Computed values

Formula, Symmetry, System, Functional, Remark, Result
YZrSn, #129, lattice fixed to that of YZrBi, DFT (LDA), -, density of states within about 0.2 eV of the Fermi energy 0.869 states/eV per atom
SrHfPt, #129, -, DFT-r2SCAN, -, Fermi-level DOS projected onto Sr 4d orbitals (per eV per Sr atom) 0.65; Fermi-level DOS projected onto Hf 5d orbitals (per eV per Hf atom) 0.98; Fermi-level DOS projected onto Pt 5d orbitals (per eV per Pt atom) 0.13
CrPS, #198, -, DFT-r2SCAN, -, on-site magnetic moment m_Cr 2.81 Bohr magnetons; on-site magnetic moment m_P -0.11 Bohr magnetons; on-site magnetic moment m_S -0.04 Bohr magnetons
Ba4SiGeS4Se4, #6, -, r2SCAN+rVV10, -, V/N 29 Å³ per atom
La2Pt3ZnGe4, #115, -, DFT-r2SCAN, -, DOS(EF) (with SOC) 0.37 per eV per atom
Ba2ZnN2, #139, n-type carriers, r2SCAN with spin–orbit coupling, "The undoped crystal's own electrons and holes change the coefficient by 10 μV/K or more up to 10¹⁸ per cm³ at 600 K and up to 10¹⁹ at 900 K, and the second set's often at heavier doping and lower temperature too. Those values hang on the gap, and on giving electrons and holes the same relaxation time. r2SCAN usually makes a gap too narrow. HSE06 gives these bands a gap of 1.21 eV", absolute Seebeck coefficient S(T = 300 K) at doping level N = 1e+18 cm⁻³ -537 uV/K; absolute Seebeck coefficient S(T = 300 K) at doping level N = 1e+19 cm⁻³ -340 uV/K; absolute Seebeck coefficient S(T = 300 K) at doping level N = 1e+20 cm⁻³ -155 uV/K; absolute Seebeck coefficient S(T = 300 K) at doping level N = 1e+21 cm⁻³ -40 uV/K
Co6CuAg, #25, -, DFT-r2SCAN, -, average nearest-neighbor distance around Cu (CN = 12) 2.523 Å
LaYSbTe, #160, -, r2SCAN+rVV10, -, electric field gradient Vzz at La 0.57 ×10²¹ V/m²; quadrupole asymmetry parameter for lanthanum 0.00; La quadrupolar coupling constant CQ (absolute value) 2.82 MHz; highest La NQR frequency 0.604 MHz; electric field gradient Vzz at Y 0.14 ×10²¹ V/m²; quadrupole asymmetry parameter for yttrium 0.00